DFT results

| Formula | Space group | Method | Total magnetic moment per formula unit [μB] |
|---|---|---|---|
| BaCu10O6 | P42212 | r²SCAN+U | 0.00 |